Formula, Symmetry, Theory, Result
Ge2Si, Pmn21, SevenNet-l3i5 (machine-learned potential), unit cell volume (Z = 4) 269.8 Å³; volume per atom 22.48 Å³
hexagonal TiVInC, "P63mc, #186", SevenNet-0 (machine-learned potential), unit cell volume (8 atoms) 113.1 Å³
Bi2S2Se, R3m, r2SCAN+D3(BJ), "unit cell volume (hexagonal axes, 15 atoms) 404.8 Å³"
Ta2IrSe6, C2/m, r2SCAN+rVV10, cell volume V 401.9 Å³; number of atoms in the cell 18
monoclinic Hg2Cd2ZnSe5, "C2, #5", r2SCAN+rVV10, unit cell volume (20 atoms) 545.6 Å³
monoclinic Cu2ZrTe3, "C2/m, #12", r2SCAN+rVV10, volume of the unit cell (Z = 4) 595.9 Å³
orthorhombic NiGe, Pnma, DFT (LDA), unit cell volume (Z = 4) 101.3 Å³; volume per atom 12.66 Å³
YAgSSe, P21, optPBE-vdW, unit-cell volume 188.9 Å³; number of formula units Z 2
hexagonal Sr3Ca3Sn2Si, "P-62c, #190", PET-MAD-S 1.6 (machine-learned potential), cell volume V 602.6 Å³; number of atoms in the cell 18
monoclinic Mg2PbSeS2, "C2/m, #12", DFT-r2SCAN, unit cell volume 515.2 Å³; number of atoms in the cell 24
monoclinic Pt2PdNiSi4, "Pm, #6", BLYP, volume of the conventional unit cell 125.0 Å³; number of atoms in the cell 8; volume per atom 15.62 Å³
t-HfO2, -, DFT-PBEsol, unit cell volume (Z = 2) 65.37 Å³
tetragonal KPrMo2O8, "I-4, #82", DFT-r2SCAN, unit cell volume 349.2 Å³; number of formula units Z 2
hexagonal HfZrCS, "P-6m2, #187", DFT-PBEsol, unit-cell volume (8 atoms) 118.0 Å³
cubic MgAuF3, "Pm-3m, #221", DFT-PBEsol, volume of the unit cell (5 atoms) 60.69 Å³; volume per atom 12.14 Å³
triclinic W8NbMo, "P-1, #2", optB86b-vdW, unit-cell volume 159.7 Å³; number of formula units Z 1